Within r2SCAN+rVV10, C₁₅H₈O₄ (P-1) is found to have an avg. Bader vol. (C) of 9.4 Å³, an avg. Bader vol. (H) of 5.6 Å³ and an avg. Bader vol. (O) of 17.2 Å³. Within DFT-r2SCAN, FeRhCu₂ (I-4m2) is found to have an avg. Bader vol. (Fe) of 10.6 Å³, an avg. Bader vol. (Rh) of 16.1 Å³ and an avg. Bader vol. (Cu) of 11.4 Å³.